| compound | symmetry | method | result |
|---|---|---|---|
| cubic NaBaFeAmO6 | F-43m, cubic | r²SCAN+U | convex hull distance ΔE_hull 64 meV atom⁻¹; crystal density 6.82 g/cm3; ΔH_f (incl. SOC) -2.371 eV per atom |
| monoclinic RbKNaBr3 | P21/m, monoclinic | r²SCAN+rVV10 | convex hull distance ΔE_hull 30 meV atom⁻¹; cohesive energy (E_coh) 3.11 eV per atom; crystal density 3.16 g/cm3 |